| Crystal | Symmetry | Functional | Result |
|---|---|---|---|
| L10 ZnPd | - | r2SCAN | worst-axis ρ_0λ 13.9 ×10⁻¹⁶ Ω m² |
| In5Ga3 | Cmmm | r2SCAN | worst-axis ρ_0λ 9.40 ×10⁻¹⁶ Ω m² |
| rhombohedral Ag4Rb3Br9 | R-3m, rhombohedral | r2SCAN+rVV10 | worst-axis ρ_0λ 370 ×10⁻¹⁶ Ω m² |
| tetragonal Ir9TaSc2 | P4/mmm, tetragonal | r2SCAN | worst-axis ρ_0λ 10.5 ×10⁻¹⁶ Ω m² |
| monoclinic InIr2Ca8 | C2, monoclinic | r2SCAN | worst-axis ρ_0λ 48.7 ×10⁻¹⁶ Ω m² |
| rhombohedral Ga4RhNi2Sr | R-3m, rhombohedral | r2SCAN | worst-axis ρ_0λ 45.5 ×10⁻¹⁶ Ω m² |
| rhombohedral Mg2Sr2Ba3 | R-3m, rhombohedral | r2SCAN | worst-axis ρ_0λ 52.8 ×10⁻¹⁶ Ω m² |
| tetragonal RhNb14Ta | P4/mmm, tetragonal | r2SCAN | worst-axis ρ_0λ 6.66 ×10⁻¹⁶ Ω m² |
| orthorhombic Pd4Ni2P3 | Amm2, orthorhombic | r2SCAN | worst-axis ρ_0λ 15.1 ×10⁻¹⁶ Ω m² |
| tetragonal ScY2Ge2 | P4/mbm, tetragonal | r2SCAN | worst-axis ρ_0λ 45.4 ×10⁻¹⁶ Ω m²; spin polarisation of the current 22 % |
| trigonal Tc2EuO8 | P-3m1, trigonal | r2SCAN+rVV10 | worst-axis ρ_0λ 404 ×10⁻¹⁶ Ω m²; spin polarisation of the current 100 % |
| CuGaAl | P4/nmm | r2SCAN | worst-axis ρ_0λ 11.2 ×10⁻¹⁶ Ω m² |